When MnIr2 in P-3m1, No. 164 is calculated with LDA, by the generalised Bloch theorem, the period of the spin spiral, by the generalised Bloch theorem is 4 Å.